Calculations on Cu2CdSiS4 [I-42m] (at 300 K) with DFT-r2SCAN yield a size of cubic forces relative to harmonic forces in per cent for classical thermal motion of 20, a four-phonon share of heat-carrying phonon scattering in per cent of 17 and a Wigner coherence term as a percentage of total κL of 3.

With r²SCAN+rVV10, we obtain for tetragonal AgCuPSe₄ [I4̄, tetragonal] (at 300 K) a size of cubic forces relative to harmonic forces in per cent for classical thermal motion of 23, a four-phonon share of heat-carrying phonon scattering in per cent of 27 and a Wigner coherence term as a percentage of total κL of 15.

Calculations on CeHf3O8 [P-1] (at 300 K) with DFT-r2SCAN yield a size of cubic forces relative to harmonic forces in per cent for classical thermal motion of 13, a four-phonon share of heat-carrying phonon scattering in per cent of 7 and a Wigner coherence term as a percentage of total κL of 18.

Calculations on triclinic MgFe(CO₃)₂ [P1̄, triclinic] (at 300 K) with r²SCAN+U yield a size of cubic forces relative to harmonic forces in per cent for classical thermal motion of 13, a four-phonon share of heat-carrying phonon scattering in per cent of 8 and a Wigner coherence term as a percentage of total κL of 3.